First-principles data

| Compound | Symmetry | Theory | Relative energy E_rel (reference: P4/mmm structure) [meV/atom] |
|---|---|---|---|
| monoclinic strontium metatantalate | C2/m | PET-OMat-S (machine-learned potential) | 15.41 |